{"formula": "orthorhombic Si₂TiZr", "sg": "Pmmn, orthorhombic", "xc": "PET-OMAD-S (machine-learned potential)", "unit cell volume [Å³]": 129.8, "number of formula units Z": 2}
{"formula": "tetragonal Cl₂CsNa", "sg": "P4/mmm, tetragonal", "xc": "LDA", "unit cell volume [Å³]": 128.3, "number of formula units Z": 1}
{"formula": "orthorhombic MoP₂Zr", "sg": "Imm2, orthorhombic", "xc": "PET-OMAD-S (machine-learned potential)", "unit cell volume [Å³]": 127.6, "number of formula units Z": 2, "volume per atom [Å³]": 15.95}
{"formula": "BeAl2HfN4", "sg": "Pc", "xc": "r2SCAN", "unit-cell volume (16 atoms) [Å³]": 172.2, "volume per atom [Å³]": 10.76}
{"formula": "β-AgGaO₂", "xc": "r2SCAN", "unit cell volume (16 atoms) [Å³]": 218.1, "volume per atom [Å³]": 13.63}
{"formula": "SiP", "sg": "R3m", "xc": "rev-vdW-DF2", "cell volume V (hexagonal axes) [Å³]": 245.4, "number of formula units Z": 6}
{"formula": "rhombohedral AsClInLi", "sg": "R3m, rhombohedral", "xc": "revPBE", "unit cell volume (hexagonal axes, Z = 3) [Å³]": 346.4}
{"formula": "monoclinic FeO₁₆SbTi₆", "sg": "P2, monoclinic", "xc": "r2SCAN+U", "volume of the unit cell [Å³]": 250.1, "number of formula units Z": 1}